FeSnSbO6 (space group P-31c) by r2SCAN+U -> modulus of the antimony nuclear quadrupole coupling e²Qq/h 61.9 MHz, highest NQR transition frequency for Sb 18.6 MHz, oxygen electric field gradient (Vzz) -10.8 ×10²¹ V/m², EFG asymmetry parameter η at the O site 0.34, modulus of the oxygen nuclear quadrupole coupling e²Qq/h 6.71 MHz, highest NQR transition frequency for O 1.97 MHz
intermetallic MnCoAl2 (space group P4/mmm) by DFT-r2SCAN -> modulus of the cobalt nuclear quadrupole coupling e²Qq/h 35.5 MHz, highest NQR transition frequency for Co 7.60 MHz, aluminum electric field gradient (Vzz) 0.46 ×10²¹ V/m², EFG asymmetry parameter η at the Al site 0.58, modulus of the aluminum nuclear quadrupole coupling e²Qq/h 1.62 MHz, highest NQR transition frequency for Al 0.459 MHz
intermetallic La2Zn3Ga4Al (space group P-4m2) by DFT-r2SCAN -> modulus of the aluminum nuclear quadrupole coupling e²Qq/h 6.38 MHz, highest NQR transition frequency for Al 1.91 MHz
calcium cobalt oxide Ca2CoO4 (space group Immm) by r2SCAN+U -> modulus of the cobalt nuclear quadrupole coupling e²Qq/h 120 MHz, highest NQR transition frequency for Co 24.5 MHz
strontium copper palladium fluoride SrCuPdF6 (space group C2) by r2SCAN+U -> modulus of the copper nuclear quadrupole coupling e²Qq/h 159 MHz, highest NQR transition frequency for Cu 79.5 MHz
RbLiU2Se5 (space group I4/mcm) by r2SCAN+rVV10 -> modulus of the lithium nuclear quadrupole coupling e²Qq/h 0.054 MHz, highest NQR transition frequency for Li 0.027 MHz
potassium lutetium beryllium sulfide KLuBeS3 (space group Cmcm) by DFT-r2SCAN -> modulus of the lutetium nuclear quadrupole coupling e²Qq/h 993 MHz, highest NQR transition frequency for Lu 213 MHz, beryllium electric field gradient (Vzz) -0.41 ×10²¹ V/m², EFG asymmetry parameter η at the Be site 0.46, modulus of the beryllium nuclear quadrupole coupling e²Qq/h 0.525 MHz, highest NQR transition frequency for Be 0.272 MHz
C26H24Br2CuN4O8 (space group P-1) by r2SCAN+rVV10 -> modulus of the bromine nuclear quadrupole coupling e²Qq/h 546 MHz, highest NQR transition frequency for Br 274 MHz
intermetallic SrMg11Zn (space group C2/m) by DFT-r2SCAN -> modulus of the zinc nuclear quadrupole coupling e²Qq/h 3.52 MHz, highest NQR transition frequency for Zn 1.03 MHz
titanium niobium vanadium boride TiNb2V2B6 (space group Cmmm) by DFT-r2SCAN -> modulus of the niobium nuclear quadrupole coupling e²Qq/h 17.3 MHz, highest NQR transition frequency for Nb 2.87 MHz, vanadium electric field gradient (Vzz) 1.40 ×10²¹ V/m², EFG asymmetry parameter η at the V site 0.28, modulus of the vanadium nuclear quadrupole coupling e²Qq/h 1.77 MHz, highest NQR transition frequency for V 0.375 MHz
Ca3In4Ge2 (space group P-62m) by DFT-r2SCAN -> modulus of the germanium nuclear quadrupole coupling e²Qq/h 58.6 MHz, highest NQR transition frequency for Ge 9.76 MHz
KSrBe2(BO3)2F (space group P63/m) by DFT-r2SCAN -> modulus of the strontium nuclear quadrupole coupling e²Qq/h 54.2 MHz, highest NQR transition frequency for Sr 9.04 MHz, beryllium electric field gradient (Vzz) 0.52 ×10²¹ V/m², EFG asymmetry parameter η at the Be site 0.00, modulus of the beryllium nuclear quadrupole coupling e²Qq/h 0.663 MHz, highest NQR transition frequency for Be 0.331 MHz